Formula  Theory  Unit cell volume (12 atoms) [Å³]  Volume per atom [Å³]
Nowotny–Juza CdLiAs  PET-OMAD-S (machine-learned potential)  242.3  20.19